First-principles data

monoclinic HoUSe<sub>4</sub> (C2/m, monoclinic)
functional: r2SCAN+rVV10
effective mass of holes at 5° to the ab-plane normal: 0.57 m₀
hole effective mass along [010]: 1.8 m₀
hole effective mass at 5° from the a axis: 2.7 m₀

orthorhombic ZnBeSe<sub>2</sub> (Pmn2<sub>1</sub>, orthorhombic)
functional: r2SCAN
m*<sub>h</sub>,a: 0.26 m₀
hole effective mass along the c axis: 1.5 m₀
hole effective mass along [010]: 2.0 m₀

monoclinic C<sub>8</sub>H<sub>16</sub>N<sub>6</sub>S<sub>2</sub> (C2/c, monoclinic)
functional: r2SCAN+rVV10
hole effective mass at 18° from the a axis: 2.1 m₀
hole effective mass along [010]: 4.2 m₀
effective mass of holes at 18° to the ab-plane normal: 5.1 m₀

monoclinic CuCdAlTe<sub>3</sub> (Cm, monoclinic)
functional: r2SCAN+rVV10
hole effective mass along [010]: 0.19 m₀
m* of holes at 4° from the c-axis: 0.83 m₀
m<sub>h</sub>* (4° from a*): 24 m₀